We ran DFT-r2SCAN on trigonal SrMgPd2Si2 (P-3m1, #164) and found that its V_zz at the Sr nucleus is -2.78 ×10²¹ V/m², its strontium electric field gradient (EFG) asymmetry parameter is 0.00, its absolute value of eQV_zz/h at the strontium nucleus is 20.5 MHz, its highest ν_NQR(Sr) is 3.42 MHz, its V_zz at the Mg nucleus is 1.16 ×10²¹ V/m² and its magnesium electric field gradient (EFG) asymmetry parameter is 0.00. When monoclinic BaNi2Ga2 (P21/c, #14) is calculated with DFT-r2SCAN, the V_zz at the Ba nucleus is -8.67 ×10²¹ V/m², the barium electric field gradient (EFG) asymmetry parameter is 0.84, the absolute value of eQV_zz/h at the barium nucleus is 49.5 MHz and the highest ν_NQR(Ba) is 27.5 MHz. When orthorhombic PNF2 (Cmc21, #36) is calculated with r²SCAN+rVV10, the V_zz at the P nucleus is -8.00 ×10²¹ V/m², the phosphorus electric field gradient (EFG) asymmetry parameter is 0.53, the V_zz at the N nucleus is 6.40 ×10²¹ V/m², the nitrogen electric field gradient (EFG) asymmetry parameter is 0.14, the absolute value of eQV_zz/h at the nitrogen nucleus is 3.16 MHz and the highest ν_NQR(N) is 2.48 MHz. When La4FeOS6 (P63mc) is calculated with DFT-r2SCAN, the V_zz at the Fe nucleus is 15.4 ×10²¹ V/m², the iron electric field gradient (EFG) asymmetry parameter is 0.02, the V_zz at the O nucleus is 0.78 ×10²¹ V/m², the oxygen electric field gradient (EFG) asymmetry parameter is 0.18, the absolute value of eQV_zz/h at the oxygen nucleus is 0.484 MHz and the highest ν_NQR(O) is 0.144 MHz. We ran DFT-r2SCAN on hexagonal YMg3Ag2 (P6/mmm, #191) and found that its V_zz at the Ag nucleus is -2.90 ×10²¹ V/m² and its silver electric field gradient (EFG) asymmetry parameter is 0.00. We ran r²SCAN+rVV10 on monoclinic CoTiSe4 (P2/m, #10) and found that its V_zz at the Co nucleus is 3.11 ×10²¹ V/m², its cobalt electric field gradient (EFG) asymmetry parameter is 0.46, its absolute value of eQV_zz/h at the cobalt nucleus is 31.6 MHz, its highest ν_NQR(Co) is 6.62 MHz, its V_zz at the Ti nucleus is -3.27 ×10²¹ V/m² and its titanium electric field gradient (EFG) asymmetry parameter is 0.10. When triclinic ZnInGaSe3S (P1, #1) is calculated with r²SCAN+rVV10, the V_zz at the S nucleus is -9.39 ×10²¹ V/m², the sulfur electric field gradient (EFG) asymmetry parameter is 0.45, the absolute value of eQV_zz/h at the sulfur nucleus is 15.8 MHz and the highest ν_NQR(S) is 8.14 MHz. When RaSe2F10 (C2/c) is calculated with r²SCAN+rVV10, the V_zz at the Ra nucleus is -9.04 ×10²¹ V/m², the radium electric field gradient (EFG) asymmetry parameter is 0.92, the V_zz at the Se nucleus is -19.7 ×10²¹ V/m² and the selenium electric field gradient (EFG) asymmetry parameter is 0.10.